DFT results

r2SCAN+U predicts that LiMn4O8 [P2_12_12_1] has a net magnetic moment of 0.00 μB/atom. r2SCAN+U gives Bi2CoMnO6 [C2/c] a net magnetic moment of 0.60 μB/atom. r2SCAN+U predicts that Tutton salt Cs2Cr(SO4)2·6H2O has a net magnetic moment of 0.13 μB/atom. HSE06 gives CsNaTiO3 [Cmcm] a net magnetic moment of 0.00 μB/atom. r2SCAN predicts that La2CrNpS6 [P2_1/c] has a net magnetic moment of 0.70 μB/atom. r2SCAN+U gives FeV2O6 [C2/m] a net magnetic moment of 0.00 μB/atom. In experiments on GdRu2 (P63/mmc), the saturation moment per atom is 2.1 μB (MgZn2 type, 0 K). PBEsol gives hexagonal Laves phase GdRu2 a net magnetic moment of 2.28 μB/atom. SCAN gives Ba3SiSe5 [I4/mcm] a net magnetic moment of 0.00 μB/atom. r2SCAN+rVV10 gives ZnAmCl4 [I4_1/a] a net magnetic moment of 0.00 μB/atom. r2SCAN gives Y10Ga3Si3 [P-62m] a net magnetic moment of 0.02 μB/atom. PBEsol predicts that NiO [R-3m] has a net magnetic moment of 0.00 μB/atom. r2SCAN predicts that Cs2LiRuH6 [P-3m1] has a net magnetic moment of 0.10 μB/atom. r2SCAN predicts that CoCu2Ni2 [I4mm] has a net magnetic moment of 0.54 μB/atom. r2SCAN+U+rVV10 gives AgPb2MnCl8 [P2/m] a net magnetic moment of 0.00 μB/atom. r2SCAN predicts that GaVO4 [P-1] has a net magnetic moment of 0.00 μB/atom. r2SCAN+rVV10 gives ScTaO3S [P2_1/c] a net magnetic moment of 0.00 μB/atom. r2SCAN gives Sc5As2Se [Pnma] a net magnetic moment of 0.00 μB/atom. r2SCAN gives Hf3GeO8 [I-42m] a net magnetic moment of 0.00 μB/atom. r2SCAN gives MgGa2SnN4 [Pmn21] a net magnetic moment of 0.00 μB/atom. r2SCAN predicts that CoGa2 [Fm-3m] (remark: the magnetic order is undecided) has a net magnetic moment of 0.00 μB/atom. PBEsol predicts that the (100) face of perovskite YVO3 [Pnma] (film 11.2 angstroms in thickness) has a net magnetic moment of 0.40 μB/atom. HSE06 gives CoCuPd8 [Cmmm] a net magnetic moment of 0.47 μB/atom. HSE06 gives Rb2LiGe3As [P213] a net magnetic moment of 0.00 μB/atom. r2SCAN predicts that the (001) face of CoNi2 [I4_1/amd] (film 10.3 angstroms in thickness) has a net magnetic moment of 1.15 μB/atom.